Calculated properties

When Ba₂Rh₂Si₃Ge₃ in C2, No. 5 is calculated with LAK, the density of states N(E) averaged over approximately E_F ± 0.4 eV is 0.396 states/eV per atom.